First-principles data

Calculations on BaSrAg2Zn2 (space group P-3m1) with r2SCAN+SOC yield a ΔE_f of -0.26 eV per atom.
With r2SCAN+U, we obtain for Cu13Mg3Co4Pt3Rh3O26 (space group R3) (temperature: 300, grain: 50) a lattice thermal conductivity along the most conductive direction at room temperature (BTE, r2SCAN+U) of 28.68 W/(m·K), a r2SCAN+U BTE mean phonon thermal conductivity at room temperature neglecting phonon-isotope scattering of 24.95 W/(m·K), a four-phonon scattering fraction for heat-carrying modes at room temperature from the Boltzmann transport equation with r2SCAN+U of 12.0 %, a thermal-conductivity-weighted median phonon mean free path Λ_50 at room temperature (Boltzmann transport, r2SCAN with Hubbard U) of 333.2 nm, a κ_ph,a (300 K, r2SCAN+U BTE) of 22.62 W/(m·K) and a lattice contribution to the thermal conductivity along b at room temperature (Peierls–Boltzmann equation, r2SCAN with a Hubbard U correction) of 22.62 W/(m·K).
With r2SCAN+rVV10 with HSE06 band edges, we obtain for a Se atom occupying a Sb lattice site (Se_Sb) in Ca2Sb (space group I4/mmm) (at the allowed chemical potentials that minimize its formation energy) (remark: further charges may be stable) a formation energy at the VBM for charge state +1 of 0.45 eV.
Calculations on TlNO2 (space group P3_121) with HSE06 hybrid DFT (remark: doubtful) yield a m_h* (harmonic average over directions) of 1.726 m_e.
With HISS, we obtain for AuCu5 (space group P-62m) a mean atomic volume of 13.0 Å³ per atom.
With r2SCAN meta-GGA, we obtain for Ca2Sb2O7 (space group P2_1) (remark: without LO-TO splitting) a highest optical phonon frequency at Γ of 793 cm-1.
With r2SCAN+rVV10 shifted to the HSE06 gap, we obtain for BaSc2Te4 (space group Pnma) a long-wavelength limit of the optical refractive index n_∞ of 3.00, an ε_∞ of 9.01, a refractive index at a wavelength of 589 nm of 3.80, a Δn(λ → ∞) of 0.101, a 589 nm birefringence of 0.425 and a photon energy hν at the 1 per micron onset of direct absorption of 1.64 eV.
Calculations on Sc4PdPt2 (space group R-3m) with r2SCAN meta-GGA yield an imaginary part of the dielectric constant due to interband transitions at 3 eV of 6.6 and an imaginary part of the dielectric constant due to interband transitions at 5 eV of 11.